the RPA on a reaction (on r2SCAN's orbitals, with some energies from r2SCAN) predicts that monoclinic Cu$_{2}$SiS$_{3}$ (space group Cc) (remark: with the correction of another form of a product) has a RPA reaction energy for release of solid S of 1.08 eV per S atom.